First-principles data

compound	symmetry	theory	coefficient of the k-linear term in the valence-band-edge spin splitting calculated with r2SCAN [eV Å]	ΔE_valley (VBM, r2SCAN) [meV]
stannite Cu₂ZnSiTe₄	I4̄2m	r2SCAN with spin-orbit coupling	0.15	0.000
CuCdTeI	P3m1	r2SCAN with spin-orbit coupling	0.05	0.000
Li₂HgI₄	Pmm2	r2SCAN with spin-orbit coupling	0.17	0.000